Computed values

Calculations on In4NP2Bi (Pmm2, no. 25) with N12 (remark: doubtful: differences from other cells or methods may come from unequal k-meshes, smearings or other settings) yield a frequency of the lowest Γ-point optical mode (negative values denote imaginary frequencies) of 25.22 cm⁻¹.

Calculations on the (101) surface plane of MnRhGe (Ima2, no. 46) with r2SCAN meta-GGA yield a γ_surf of 1.4 J/m2.

With HSE06 hybrid DFT, we obtain for O on F's site next to interstitial F in CaF2 (Fm-3m) (remark: O_F–F_i(-2) is lower with its parts further apart; shallow levels aren't counted) a minimum stable charge of -2 e.

Calculations on Ba2LaPtO6 (Fm-3m) with r2SCAN meta-GGA yield a Drude plasma frequency of 1.54 eV, an rms electron group velocity at EF of 1.71 ×10⁵ m/s, a ρ0 × λ of 37.6 ×10⁻¹⁶ Ω m² and a spin polarization of the current of -100 %.

Calculations on FeTa2F12 (P-1, no. 2) with HSE06 hybrid DFT yield a calculated Eg (direct) of 3.82 eV and a calculated electronic band gap Eg with SOC included of 3.69 eV.

Calculations on MgMoO4 (C2/c, no. 15) with rVV10 yield an average electron effective mass of 2.46 m_0.

Calculations on VOF3 (Pca21) with r2SCAN+rVV10 yield an electron density-of-states effective mass of 18 m_0, a CB effective density of states at 300 K of 1.9e+21 per cm³, an energy separation to the next conduction band of 0.00 eV, a valence-band hole effective mass of 6.1 m_0, a mdh* of 7.1 m_0 and a Nv at 300 K of 4.8e+20 per cm³.

With r2SCAN+SOC, we obtain for MgCr2Te4 (Fd-3m, no. 227) a net spin magnetization of 0.36 T.

With r2SCAN meta-GGA, we obtain for the (110) surface plane of monoclinic ZnAs2 (top layer 2 Zn, then As) an out-of-plane displacement of outer zinc atoms (positive away from the slab centre) of -0.49 angstrom.

With r2SCAN meta-GGA, we obtain for Ba2Ag2Zn4GaPb (C2) a shortest Ga–neighbor distance in the first coordination shell of 2.524 angstrom and a maximum first-shell Ga–neighbour separation r_max of 2.632 angstrom.

With r2SCAN meta-GGA, we obtain for SrInPaO5 (C2/c, no. 15) a shortest In–O distance of 2.04 angstrom, a shortest Pa–O distance of 2.14 angstrom and a shortest Sr–O distance of 2.50 angstrom.

With r2SCAN with HSE06 band edges, we obtain for interstitial O in LiCuO (I4/mmm) an unpaired electron number in the q = 0 state of 2, an unpaired electron number in the q = -1 state of 1 and an unpaired electron number in the q = -2 state of 0.00.